Calculated properties

| formula | space group | case | functional | result |
|---|---|---|---|---|
| AsGe₈Mg₁₆N₃₁Sn₈ | P1 | N vacancy | the study of a defect in DD-RSH-CAM (on r²SCAN's structures) | defect's donor level by DD-RSH-CAM, below the conduction-band bottom 0.58 eV; defect's acceptor level by DD-RSH-CAM, above the valence-band top 2.67 eV; defect's deepest level by DD-RSH-CAM, from the nearer band edge 0.58 eV |
| BiInO₆Te | P312 | interstitial H | the study of a defect in DD-RSH-CAM (with r²SCAN's lattice and size correction) | defect's donor level by DD-RSH-CAM, below the conduction-band bottom 1.29 eV; defect's acceptor level by DD-RSH-CAM, above the valence-band top 2.98 eV; defect's deepest level by DD-RSH-CAM, from the nearer band edge 1.29 eV; formation energy of interstitial H⁺ at the valence-band top, from H2 gas, by DD-RSH-CAM -2.56 eV |